rhombohedral bismuth ferrite (BiFeO3) (R3c) by r2SCAN+U -> vibrational entropy (50 K) 12.0 J/(mol K), vibrational entropy (100 K) 34.5 J/(mol K), vibrational entropy (200 K) 80.5 J/(mol K), vibrational entropy (298 K) 118.0 J/(mol K), vibrational entropy (600 K) 196.5 J/(mol K), vibrational entropy (1000 K) 258.0 J/(mol K)
Ti2Ga3 (P4/m) by r2SCAN -> vibrational entropy (50 K) 9.0 J/(mol K), vibrational entropy (100 K) 42.0 J/(mol K), vibrational entropy (200 K) 104.5 J/(mol K), vibrational entropy (298 K) 149.0 J/(mol K), vibrational entropy (600 K) 233.0 J/(mol K), vibrational entropy (1000 K) 296.0 J/(mol K)
Ba2Y2O5 (C2/m) by r2SCAN -> vibrational entropy (50 K) 19.8 J/(mol K), vibrational entropy (100 K) 67.5 J/(mol K), vibrational entropy (200 K) 161.1 J/(mol K), vibrational entropy (298 K) 234.0 J/(mol K), vibrational entropy (600 K) 378.9 J/(mol K), vibrational entropy (1000 K) 490.5 J/(mol K)
IrGe4 (P3121) by r2SCAN -> vibrational entropy (50 K) 15.0 J/(mol K), vibrational entropy (100 K) 55.5 J/(mol K), vibrational entropy (200 K) 123.5 J/(mol K), vibrational entropy (298 K) 169.5 J/(mol K), vibrational entropy (600 K) 254.0 J/(mol K), vibrational entropy (1000 K) 317.0 J/(mol K)